First-principles data

[r2SCAN] La5ScIn6 (Immm, No. 71) (remark: metallic, and in good metals electrons carry most of the heat): bulk over shear modulus = 2.62, longitudinal sound speed = 3.45 km/s, transverse sound speed = 1.73 km/s, mean sound speed = 1.95 km/s, Debye temperature = 188 K, minimum lattice thermal conductivity = 0.40 W/(m K)
[r²SCAN+rVV10] SrThP2S8 (P42/mbc, No. 135): bulk over shear modulus = 2.01, longitudinal sound speed = 4.01 km/s, transverse sound speed = 2.19 km/s, mean sound speed = 2.44 km/s, Debye temperature = 250 K, minimum lattice thermal conductivity = 0.55 W/(m K)